Computed values

| formula | space group | case | theory | remark | result |
|---|---|---|---|---|---|
| YbPd2 | Fd-3m | - | r2SCAN meta-GGA | doubtful: two programs disagree under PBEsol | N(E) within ~0.2 eV of E_F 0.561 states/eV per atom |
| BaZn2Sn2 | No. 129 | - | r2SCAN meta-GGA | - | mean linear expansion coefficient α at 100 K 14.9 ppm/K; mean linear expansion coefficient α at 200 K 17.5 ppm/K; mean linear expansion coefficient α at room temperature 18.1 ppm/K; mean linear expansion coefficient α at 400 K 18.3 ppm/K; mean linear expansion coefficient α at 500 K 18.4 ppm/K; mean linear expansion coefficient α at 700 K 18.6 ppm/K |
| bixbyite Y2O3 | - | vacancy-hafnium pair (V_Y–Hf_Y) | HSE06 hybrid DFT | the host may rearrange around Hf_Y–v_Y(+1) | trap level E_t − E_v (−2/+1) 1.55 eV; trap depth E_c − E_t (−2/+1) 4.11 eV |
| LSO (Lu2SiO5) | - | electron carriers | r2SCAN+SOC | - | max. power factor/τ (T = 300 K) 2.8 ×10¹⁰ W/(m K² s); max. power factor/τ (T = 600 K) 7.7 ×10¹⁰ W/(m K² s); max. power factor/τ (T = 900 K) 14 ×10¹⁰ W/(m K² s) |
| Ca3Ir2As4 | No. 12 | - | r2SCAN meta-GGA | - | 5d orbital population per Ir atom (occupied states) 8.0; normalized first moment of the occupied Ir 5d projected density of states about E_F -3.43 eV; 4s orbital population per As atom (occupied states) 1.8; normalized first moment of the occupied As 4s projected density of states about E_F -11.44 eV; 4p orbital population per As atom (occupied states) 4.0; normalized first moment of the occupied As 4p projected density of states about E_F -3.50 eV |
| Mg2InPN4 | Pmn21 | - | r2SCAN meta-GGA | - | B/G ratio 1.87; P-wave velocity V_P 7.84 km/s; S-wave velocity V_S 4.38 km/s; mean acoustic wave velocity 4.88 km/s; T_D 636 K; theoretical minimum κ_L 1.8 W/(m K) |
| Na3BP2 | No. 14 | nickel substitutional on sodium (Ni_Na), 4e site at (0.26, 0.71, 0.18), most favorable growth conditions for the defect | r2SCAN with HSE06 band edges | - | formation energy at the VBM for charge state +3 1.99 eV; formation energy at the VBM for charge state +2 1.35 eV; formation energy at the VBM for charge state +1 1.19 eV; formation energy at the VBM for charge state 0 1.98 eV; formation energy at the VBM for charge state -1 3.60 eV; formation energy at the VBM for charge state -2 6.40 eV |
| Sc4Ti3O12 | No. 2 | (01-2)-oriented surface | r2SCAN meta-GGA | - | depth of the valence band maximum below the vacuum level in semilocal DFT 7.07 eV; surface χ (semilocal DFT) 3.86 eV |
| SrBe3O4 | No. 190 | interstitial hydrogen atom (H_i) | HSE06 hybrid DFT | - | trap level E_t − E_v (−1/+1) 3.17 eV; trap depth E_c − E_t (−1/+1) 2.56 eV |
| hexagonal BaAl2O4 | No. 173 | - | r2SCAN meta-GGA | - | m_e* (DOS) 0.46 m_e; effective density of states at the conduction band edge at room temperature 7.9e+18 cm^-3; energy offset of the second conduction band from the first 1.11 eV; m_h* 6.7 m_e; density of states effective mass of holes 7.8 m_e; N_v at room temperature 5.5e+20 cm^-3 |
| Y2NiRu3 | No. 166 | - | r2SCAN meta-GGA | - | average net Bader charge per Y atom 1.59 e; average net Bader charge per Ni atom -0.57 e; average net Bader charge per Ru atom -0.87 e |
| Zr5Ga2Se2 | No. 64 | - | r2SCAN meta-GGA | - | density of states at the Fermi energy 0.35 per eV per atom |
| MgRuAs | No. 62 | recoil-free γ-ray resonance absorption by ruthenium-99 | r2SCAN meta-GGA | - | isomer shift at Ru nuclei with respect to a metallic Ru absorber -0.51 mm/s; eQV_zz(Ru) -0.21 mm/s; Ru-site V_zz -2.70 ×10²¹ V/m²; EFG asymmetry (Ru) 0.54 |
| KSbSeS | No. 5 | - | r2SCAN+rVV10 | - | E_hull 10 meV per atom; cohesive energy (E_coh) 3.21 eV atom⁻¹; density 3.70 g/cm^3; formation enthalpy with spin-orbit coupling -0.827 eV atom⁻¹ |
| KO | No. 194 | - | GLLB-SC | doubtful | hole conductivity effective mass (directional harmonic mean) 2.996 m_e |
| Gd2AuGe | Amm2 | - | r2SCAN meta-GGA | - | V/N 24.4 Å^3/atom |
| Ag2Mo2O7 | No. 2 | (010)-oriented surface, 2 O termination above O, from the bulk band edges | HSE06 hybrid DFT | - | surface IP 6.84 eV |
| Sc3Sb2Te | No. 194 | - | PBEsol+SOC | - | ħω_ph at 50% of cumulative ρ(77 K) 13 meV |
| HfZrMoRh | No. 99 | - | r2SCAN+D3(BJ)-ATM+SOC | - | N(E) within ~0.4 eV of E_F 0.755 states/eV per atom |
| Ti3GeO8 | No. 21 | interstitial titanium (Ti_i) | r2SCAN with HSE06 band edges | further charges may be stable | trap depth E_c − E_t (+3/+4) 0.82 eV |
| BaPd2Ge2 | I4/mmm | - | r2SCAN meta-GGA | - | ΔE_f -0.69 eV atom⁻¹ |
| Ca2CoSbO6 | No. 14 | - | HSE06 hybrid DFT | - | size of the largest magnetic moment inside any cobalt atomic sphere 3.11 Bohr magnetons; size of the largest magnetic moment inside any oxygen atomic sphere 0.14 Bohr magnetons |
| perovskite SmScO3 | - | - | r2SCAN0 | - | ΔE_f -3.91 eV atom⁻¹ |
| Co3GeSi | Cmcm | - | DFT (PBEsol) | - | N(E) within ~0.2 eV of E_F 0.583 states/eV per atom; spin polarization around the Fermi energy -7.37 %; largest local spin magnetic moment μ_spin 0.606 Bohr magnetons |
| TaPd6Te | No. 123 | neutral palladium-on-tellurium antisite defect (Pd_Te), 32-site supercell | DFT (PBEsol) | - | N(E) within ~0.4 eV of E_F 0.493 states/eV per atom |
| LaTbNBr3 | C2/m | - | r2SCAN+rVV10 | 4f levels left out | E_hull 32 meV per atom; density 5.57 g/cm^3 |
| Pb3MgSe2Te2 | No. 160 | - | GFN1-xTB (tight binding) | - | lowest zone-center optical phonon frequency (negative if imaginary) 48.09 cm⁻¹ |
| CePtAl4Ge2 | No. 166 | - | r2SCAN meta-GGA | - | slope of ln(magnetic moment) vs. ln(volume) 0.68; bulk modulus of elasticity 90.3 GPa |
| MnPt3Pd | No. 44 | - | MACE-MPA-0 (machine-learned potential) | not the ground state | G_VRH 68.37 GPa; isotropic Young's modulus in the Voigt–Reuss–Hill (VRH) scheme 184.7 GPa; Hill-averaged Poisson ratio 0.350; aggregate compressional wave velocity V_P 4.277 km/s; polycrystalline transverse sound velocity 2.053 km/s; θ_D from elastic constants 276.9 K |
| FeAl3 | No. 136 | (001)-oriented surface, thickness t = 15.7 Å | MS2 | - | surface IP 3.88 eV |
| Na2Pb2US6 | No. 12 | - | r2SCAN+rVV10 | - | ΔE_f -1.14 eV atom⁻¹ |
| MgCo3MnO8 | No. 5 | - | r2SCAN+U | - | single-axis rms displacement u_rms (Mg, 298 K) 0.091 Å; single-axis rms displacement u_rms (Co, 298 K) 0.059 Å; single-axis rms displacement u_rms (Mn, 298 K) 0.062 Å; single-axis rms displacement u_rms (O, 298 K) 0.071 Å |